Computed values

Compound & Symmetry & Theory & Result \\
\hline
Mo$_{3}$MnGa$_{2}$C$_{2}$ & P3m1 & r2SCAN meta-GGA & J$_{s}$ 0.25 T; spin polarization P at the Fermi energy -7 % \\
K2LiMnP2 & Ibam & r2SCAN meta-GGA & J$_{s}$ 0.33 T; spin polarization P at the Fermi energy 100 % \\
Ti & P63/mmc & r2SCAN meta-GGA & J$_{s}$ 0.031 T; spin polarization P at the Fermi energy 10 % \\
Li$_{3}$CoMnO$_{6}$ & C2 & r2SCAN+U & J$_{s}$ 0.12 T \\
CoIr$_{2}$Zn & R3m & r2SCAN meta-GGA & J$_{s}$ 0.60 T; spin polarization P at the Fermi energy -44 % \\
Ce$_{3}$MnBi$_{5}$ & P6$_{3}$/mcm & r2SCAN+rVV10 & J$_{s}$ 0.31 T; spin polarization P at the Fermi energy 54 % \\
V$_{2}$CrGa & Ama2 & r2SCAN meta-GGA & J$_{s}$ 0.11 T; spin polarization P at the Fermi energy -6 % \\